- wurtzite SnC (P63mc): PET-MAD-S 1.6 (machine-learned potential) E − E(R3m) -0.26 meV/atom